We ran HSE on germanium ditelluride (space group P63mc) and found that its theoretical band gap is 0.0 eV. Experiment gives GeTe2 (phase not stated) an optical gap of 0.82 eV (film, annealed at 100 °C, partly crystallised, Tauc plot).
We ran r²SCAN on Sr2Pt3Ga4Al (space group P-4m2) and found that its Sr-site Vzz is 3.19 ×10²¹ V/m², its (Vxx − Vyy)/Vzz at the Sr site is 0.24, its Sr quadrupolar coupling magnitude is 23.5 MHz, its highest ν_NQR(Sr) is 3.91 MHz, its Al-site Vzz is -1.22 ×10²¹ V/m² and its (Vxx − Vyy)/Vzz at the Al site is 0.00.
When Zn2GaPN4 (space group I-4) is calculated with r²SCAN, the me* is 0.31 m0.
When YAgSn2 (space group P4/mmm) is calculated with r²SCAN (remark: metallic, and in good metals electrons carry most of the heat), the ratio of bulk to shear moduli (K/G) is 2.78, the longitudinal wave velocity is 3.68 km s⁻¹, the transverse speed of sound is 1.81 km s⁻¹, the average sound velocity is 2.03 km s⁻¹, the Debye temperature (ΘD) is 211 K and the κ_min is 0.50 W/m·K.
We ran PBEsol+DMFT at 600 K with a fixed double counting on β-manganese monoboride and found that its magnetic-ion share of the DMFT DOS at the gap edge where that share is smaller (0 if gapless or if a wide band sets the gap) is 0.00 % and its average long-lived magnetic moment of the Mn atoms from DMFT is 1.31 μB.
We ran GGA-PBEsol on CuMnZrS4 (space group Imma) and found that its near-Fermi-level density of states (DOS, window half-width ≈ 0.4 eV) is 0.452 states/eV per atom, its spin polarisation near the Fermi level is 6.24 % and its maximum site-projected spin moment is 3.117 μB.
When La3S5 (space group P63/mcm) is calculated with r²SCAN, the unscreened free-carrier plasma energy ħω_p is 2.94 eV, the minimum Drude plasma frequency over polarization directions is 0.16 eV, the lowest-energy plasmon is 1.78 eV, the onset of interband transitions is 2.27 eV, the energy width of the transparent range above the plasmon is 0.49 eV and the total solar absorptance of an opaque surface is 67 %.
When Ra2ZnGe2O7 (space group P-421m) is calculated with r²SCAN, the formation energy from the elements is -2.3 eV atom⁻¹.
When PbSb2O6-type calcium metaantimonate is calculated with r²SCAN, the G is 57 GPa and the elastic modulus (E) is 147 GPa.
We ran r²SCAN on Ca4SiN4 (space group P21/c) and found that its me* at 6° from c is 0.45 m0, its electron effective mass along the b axis is 0.62 m0 and its electron eff. mass (6° off the (100) normal) is 0.73 m0.
When holes in tungsten(IV) sulfide (space group P-6m2) is calculated with HSE06 with spin–orbit coupling, the S (600 K, doping 1e+18 cm⁻³) is 524 uV/K, the S (600 K, doping 1e+19 cm⁻³) is 327 uV/K, the S (600 K, doping 1e+20 cm⁻³) is 148 uV/K and the S (600 K, doping 1e+21 cm⁻³) is 67 uV/K.
When Fm-3m Co(100) on P-4m2 AlGaAs2(001) [zincblende (100)] is calculated with r2SCAN+rVV10 with HSE06 band edges (remark: this method failed a lab check: a barrier's change between two metals on one substrate), the n-type Schottky barrier is 1.20 eV and the p-type Schottky barrier is 0.548 eV.
When P vacancy in IrPS (space group P213) (in the growth that favours it most) is calculated with r2SCAN with HSE06 band edges, the E_form (EF at midgap) is 3.22 eV.
We ran r²SCAN on ZrTa5Ru6 (space group P2/m) and found that its resistivity × MFP, worst axis is 17.8 ×10⁻¹⁶ Ω m².
When magnesium monoxide is calculated with r²SCAN (remark: of the electrons alone, at long wavelengths), the index of refraction is 1.73 and the n_max − n_min is 0.000. In experiments on MgO (Fm-3m), the refractive index is 1.74 (periclase, visible light).
We ran r²SCAN on TlCuGaO4 (space group P21/m) and found that its G is 48 GPa and its elastic modulus (E) is 131 GPa.
We ran r2SCAN+U on Li7Co3Mn2O12 (space group C2/m) and found that its energy above the convex hull is 1 meV per atom and its mass density is 4.51 g/cm³.
We ran HSE on CsCl-type CsBr (space group Pm-3m) and found that its me* is 0.32 m0.
We ran r2SCAN+rVV10 on Ba2GaGeN (space group P21/m) and found that its Ba 5p orbital occupancy per atom is 5.9, its occupied Ba 5p band centre relative to the VBM is -13.29 eV, its Ga 4s orbital occupancy per atom is 1.1, its occupied Ga 4s band centre relative to the VBM is -6.75 eV, its Ga 4p orbital occupancy per atom is 1.8 and its occupied Ga 4p band centre relative to the VBM is -3.02 eV.
We ran HSE06 with spin–orbit coupling on holes in BaBi2O4 (space group C2/m) and found that its S (300 K, doping 1e+18 cm⁻³) is 689 uV/K, its S (300 K, doping 1e+19 cm⁻³) is 491 uV/K, its S (300 K, doping 1e+20 cm⁻³) is 297 uV/K and its S (300 K, doping 1e+21 cm⁻³) is 124 uV/K.
We ran PET-OMat-S (machine-learned potential) on MnCrB2 (space group Amm2) (in the unit cell of WCrB2) and found that its lowest optical phonon frequency at Γ (imaginary shown as negative) is 202.8 cm-1.
When CsZn2SbBr8 (space group R-3) is calculated with r2SCAN with spin–orbit coupling, the valence-band spin-splitting energy is 0.00 meV, the valence-band spin-splitting coefficient α is 0.00 eV Å, the spin-orbit split-off energy of the conduction band is 0.45 eV, the spin splitting of the conduction band is 0.00 meV and the SOC-induced spin-splitting parameter α (conduction band) is 0.00 eV Å.
We ran HSE06, intrinsic part, bands filled at 300 K on TiTaN (space group P4/nmm) and found that its spin Hall conductivity σSH from the HSE06 hybrid functional is -888 ħ/e S/cm and its HSE06 spin Hall conductivity with spin polarization parallel to the spin current is 301 ħ/e S/cm.
When Na3Mn2BiO6 (space group C2) (biaxially strained by +2.25% in the (001) plane) is calculated with EV93, the theoretical band gap is 1.2 eV.